Task: estimate the DFT-PBEsol result for NiFeP4 (space group P2/m) (remark: other calculations of this phase find no net moment).
Answer: total magnetic moment per formula unit 0.55 μ_B

Task: estimate the DFT-PBE result for RuAg (space group P-6m2) (remark: another spin order may be lower).
Answer: magnetic moment per formula unit 1.00 μB

Task: estimate the r²SCAN+U result for CoCa2O4 (space group Cmce) (remark: the magnetic order is undecided).
Answer: net magnetic moment 1.00 μB per formula unit

Task: estimate the DFT-r2SCAN result for YSc2ZrN4 (space group I4/mmm).
Answer: net magnetic moment 0.00 μB/formula unit

Task: estimate the DFT-r2SCAN result for MgZnBr4 (space group P2/m).
Answer: magnetic moment per formula unit 0.00 μB

Q: What does DFT-HSE06 give for BaS3 (space group P-421m)?
A: The net magnetic moment is 0.00 μB per formula unit.

Q: What does r²SCAN+U give for PtFeLi4O6 (space group C2)?
A: The net magnetic moment is 4.00 μB per formula unit.

Task: estimate the DFT-r2SCAN result for NaB6 (space group P6/mmm).
Answer: total magnetic moment 0.00 μB per formula unit

Task: estimate the DFT-r2SCAN result for InZnAg3 (space group P2_13).
Answer: magnetic moment 0.00 μB per formula unit

Q: What does DFT-r2SCAN give for Ba4Sb2O (space group I4mm)?
A: The total magnetic moment per formula unit is 0.00 μ_B.

Q: What does r²SCAN+rVV10 give for TaPO2N2 (space group I4_1md)?
A: The magnetic moment per formula unit is 0.00 μB.

Q: What does r²SCAN+rVV10 give for La2Li3As3 (space group P6_3/mcm)?
A: The total magnetic moment is 0.00 μB per formula unit.

Q: What does DFT-HSE06 give for Nb2Co4Al3 (space group P-3m1) (remark: another spin order may be lower)?
A: The magnetic moment is 6.23 μB/formula unit.

Task: estimate the RPBE result for M-type hexaferrite Fe12SrO19.
Answer: magnetic moment 20.00 μB per formula unit

Task: estimate the DFT-HSE06 result for Li5SbO5 (space group C2/m).
Answer: total spin moment 0.00 μB per formula unit

Task: estimate the DFT-r2SCAN result for Hf3Cu2Tl2Se8 (space group C2/m).
Answer: magnetic moment 0.00 μB/formula unit